Y3ScO6 [Cmc2_1], Cl_O center, on the 8b lattice site at 0.16, 0.01, 0.27
functional: r2SCAN with HSE06 band edges
remark: further charges may be stable
0–0 transition energy for hole capture starting from charge state 0: 4.61 eV
lattice relaxation energy for hole capture by the 0 charge state: 0.98 eV
average vibrational quantum for hole capture by a center of charge 0: 61 meV
lower bound on the Huang–Rhys factor S for hole capture in charge state 0: 16.1
classical activation energy for non-radiative capture of a hole by the defect with charge 0: 3.37 eV
emission peak energy for radiative hole capture in charge state 0: 3.63 eV